{"formula": "Na2BiSbO6", "sg": "R3, no. 146", "xc": "an optimally tuned hybrid (PBE-based)", "tuned fraction of short-range exact exchange [%]": 23.3, "quadratic spread of the Wannier function used to tune the functional [Å²]": 2.42}
{"formula": "ZnSc2S4 thiospinel", "xc": "an optimally tuned hybrid (PBE-based)", "tuned fraction of short-range exact exchange [%]": 30.7, "quadratic spread of the Wannier function used to tune the functional [Å²]": 2.19}
{"formula": "BiPdNbO5", "sg": "Pm, no. 6", "xc": "an optimally tuned hybrid (PBE-based)", "tuned fraction of short-range exact exchange [%]": 21.7, "quadratic spread of the Wannier function used to tune the functional [Å²]": 1.22}
{"formula": "Rb3LuP2", "sg": "Ibam, no. 72", "xc": "an optimally tuned hybrid (PBE-based)", "tuned fraction of short-range exact exchange [%]": 24.9, "quadratic spread of the Wannier function used to tune the functional [Å²]": 3.58}
{"formula": "SrZn2P2", "sg": "P-3m1", "xc": "an optimally tuned hybrid (PBE-based)", "tuned fraction of short-range exact exchange [%]": 20.5, "quadratic spread of the Wannier function used to tune the functional [Å²]": 3.82}
{"formula": "Li3OI", "sg": "Pm-3m", "xc": "an optimally tuned hybrid (PBE-based)", "tuned fraction of short-range exact exchange [%]": 28.2, "quadratic spread of the Wannier function used to tune the functional [Å²]": 1.09}
{"formula": "K2Sr2NF3", "sg": "R-3m, no. 166", "xc": "an optimally tuned hybrid (PBE-based)", "tuned fraction of short-range exact exchange [%]": 16.4, "quadratic spread of the Wannier function used to tune the functional [Å²]": 2.39}
{"formula": "Rb4Tl4CaO5", "sg": "C2/m, no. 12", "xc": "an optimally tuned hybrid (PBE-based)", "tuned fraction of short-range exact exchange [%]": 21.7, "quadratic spread of the Wannier function used to tune the functional [Å²]": 3.77}
{"formula": "Cs2CaSnBr6", "sg": "Fm-3m, no. 225", "xc": "an optimally tuned hybrid (PBE-based)", "tuned fraction of short-range exact exchange [%]": 45.7, "quadratic spread of the Wannier function used to tune the functional [Å²]": 1.91}
{"formula": "Li2BaSnSe4", "sg": "I-42m, no. 121", "xc": "an optimally tuned hybrid (PBE-based)", "tuned fraction of short-range exact exchange [%]": 34.8, "quadratic spread of the Wannier function used to tune the functional [Å²]": 2.74}
{"formula": "AsOBr", "sg": "C2, no. 5", "xc": "an optimally tuned hybrid (PBE-based)", "tuned fraction of short-range exact exchange [%]": 41.4, "quadratic spread of the Wannier function used to tune the functional [Å²]": 1.70}
{"formula": "lutetium oxybromide", "sg": "P4/nmm, no. 129", "xc": "an optimally tuned hybrid (PBE-based)", "tuned fraction of short-range exact exchange [%]": 43.0, "quadratic spread of the Wannier function used to tune the functional [Å²]": 1.77}